When Ba2MgIn2Bi4 [C2/m] is calculated with r2SCAN+rVV10, the bulk modulus B0 is 33 GPa.
When orthorhombic InAl11Sb12 [Pmn2_1] is calculated with r2SCAN+rVV10, the bulk modulus B0 is 56 GPa.